{"formula": "VMo", "sg": "Imma", "xc": "r2SCAN meta-GGA", "hull distance [meV atom⁻¹]": 0.0, "E_coh [eV per atom]": 5.28, "N(E_F) [per eV per atom]": 0.67, "unenhanced Sommerfeld coefficient γ [mJ/(mol K²)]": 3.18, "crystallographic density D_x [g/cm^3]": 8.50}
{"formula": "Y3ZrIn4", "sg": "P4/mmm", "xc": "r2SCAN meta-GGA", "hull distance [meV atom⁻¹]": 59, "E_coh [eV per atom]": 3.97, "N(E_F) [per eV per atom]": 0.45, "unenhanced Sommerfeld coefficient γ [mJ/(mol K²)]": 8.48, "crystallographic density D_x [g/cm^3]": 6.68}
{"formula": "L21 ZrCo2Al", "case": "in the ZrCo2Ga lattice", "xc": "PBEsol+DMFT", "Sommerfeld constant [mJ/(mol K²)]": 21.716}
{"formula": "NbPdP", "sg": "Pnma", "xc": "r2SCAN meta-GGA", "hull distance [meV atom⁻¹]": 95, "E_coh [eV per atom]": 5.37, "N(E_F) [per eV per atom]": 0.24, "unenhanced Sommerfeld coefficient γ [mJ/(mol K²)]": 1.68, "crystallographic density D_x [g/cm^3]": 8.62}
{"formula": "ZrNiAl3", "sg": "P21/m", "xc": "r2SCAN meta-GGA", "hull distance [meV atom⁻¹]": 66, "E_coh [eV per atom]": 4.81, "N(E_F) [per eV per atom]": 0.44, "unenhanced Sommerfeld coefficient γ [mJ/(mol K²)]": 5.15, "crystallographic density D_x [g/cm^3]": 4.85}
{"formula": "SrNiAuGa2", "sg": "P4/nmm", "xc": "r2SCAN meta-GGA", "hull distance [meV atom⁻¹]": 68, "E_coh [eV per atom]": 3.64, "N(E_F) [per eV per atom]": 0.46, "unenhanced Sommerfeld coefficient γ [mJ/(mol K²)]": 5.45, "crystallographic density D_x [g/cm^3]": 8.19, "formation energy per atom including spin-orbit coupling [eV per atom]": -0.540}
{"formula": "Ba6Ga2I3Br", "sg": "C2/m", "xc": "r²SCAN+rVV10", "hull distance [meV atom⁻¹]": 38, "E_coh [eV per atom]": 3.39, "N(E_F) [per eV per atom]": 0.39, "unenhanced Sommerfeld coefficient γ [mJ/(mol K²)]": 11.2, "crystallographic density D_x [g/cm^3]": 4.66, "formation energy per atom including spin-orbit coupling [eV per atom]": -1.274}
{"formula": "Sr3NiFe2O9", "sg": "P-3m1", "xc": "r²SCAN+U", "hull distance [meV atom⁻¹]": 34, "N(E_F) [per eV per atom]": 0.22, "unenhanced Sommerfeld coefficient γ [mJ/(mol K²)]": 8.0, "crystallographic density D_x [g/cm^3]": 5.69}
{"formula": "Sn3GeTe4", "sg": "R3m", "xc": "r²SCAN+rVV10", "isochoric molar heat capacity at 50 K [J/(mol K)]": 123.2, "isochoric molar heat capacity at 100 K [J/(mol K)]": 174.4, "isochoric molar heat capacity at 200 K [J/(mol K)]": 192.8, "isochoric molar heat capacity at 298 K [J/(mol K)]": 196.0, "isochoric molar heat capacity at 600 K [J/(mol K)]": 198.4, "isochoric molar heat capacity at 1000 K [J/(mol K)]": 199.2}
{"formula": "Ti6CO2", "sg": "P-31m", "xc": "r2SCAN meta-GGA", "isochoric molar heat capacity at 50 K [J/(mol K)]": 18.0, "isochoric molar heat capacity at 100 K [J/(mol K)]": 74.7, "isochoric molar heat capacity at 200 K [J/(mol K)]": 148.5, "isochoric molar heat capacity at 298 K [J/(mol K)]": 181.8, "isochoric molar heat capacity at 600 K [J/(mol K)]": 212.4, "isochoric molar heat capacity at 1000 K [J/(mol K)]": 219.6}
{"formula": "RuB", "sg": "P-6m2", "xc": "PBEsol+DMFT", "Sommerfeld constant [mJ/(mol K²)]": 1.380}
{"formula": "CoRuSb6", "sg": "C2/m", "xc": "r2SCAN meta-GGA", "hull distance [meV atom⁻¹]": 39, "E_coh [eV per atom]": 3.43, "N(E_F) [per eV per atom]": 0.64, "unenhanced Sommerfeld coefficient γ [mJ/(mol K²)]": 12.08, "crystallographic density D_x [g/cm^3]": 7.62, "formation energy per atom including spin-orbit coupling [eV per atom]": -0.139}
{"formula": "Ag2Au9Al4", "sg": "P-3m1", "xc": "r2SCAN meta-GGA", "hull distance [meV atom⁻¹]": 81, "E_coh [eV per atom]": 3.59, "N(E_F) [per eV per atom]": 0.26, "unenhanced Sommerfeld coefficient γ [mJ/(mol K²)]": 9.2, "crystallographic density D_x [g/cm^3]": 13.11, "formation energy per atom including spin-orbit coupling [eV per atom]": -0.212}
{"formula": "Cu2CTe3", "sg": "P21/m", "xc": "PET-MAD, harmonic, at constant volume, on a structure that the potential relaxed and DFT didn't", "constant-volume heat capacity C_V at 298 K (MLIP, harmonic approximation) [J/(mol K)]": 130.2}
{"formula": "Y4Rh3Si", "sg": "Pmm2", "xc": "r2SCAN meta-GGA", "hull distance [meV atom⁻¹]": 60, "E_coh [eV per atom]": 5.53, "N(E_F) [per eV per atom]": 0.52, "unenhanced Sommerfeld coefficient γ [mJ/(mol K²)]": 9.76, "crystallographic density D_x [g/cm^3]": 6.67}
{"formula": "GeSi5", "sg": "Cmc21", "xc": "PET-OMAD-S (machine-learned potential)", "lowest zone-center optical phonon frequency (negative if imaginary) [1/cm]": 47.47, "mean linear thermal expansivity at 300 K [10⁻⁶/K]": 2.097, "Grüneisen coefficient at a temperature of 300 K": 0.298, "C_p at 300 K [J/(mol K)]": 124.20, "entropy at 298.15 K [J/(mol K)]": 139.02}